tetragonal Au6Cu (P4/mmm) by r²SCAN -> reflectance (450 nm) 53 %, reflectance (550 nm) 60 %, reflectance (633 nm) 69 %, reflectance (650 nm) 72 %
ScHfNiPt (F-43m) by r²SCAN -> reflectance (450 nm) 34 %, reflectance (550 nm) 39 %, reflectance (633 nm) 41 %, reflectance (650 nm) 42 %
MoNi2Ir (Pnma) by r²SCAN -> reflectance (450 nm) 68 %, reflectance (550 nm) 65 %, reflectance (633 nm) 64 %, reflectance (650 nm) 63 %
cubic Cd2PdLi (Fm-3m) by r²SCAN -> reflectance (450 nm) 42 %, reflectance (550 nm) 84 %, reflectance (633 nm) 90 %, reflectance (650 nm) 90 %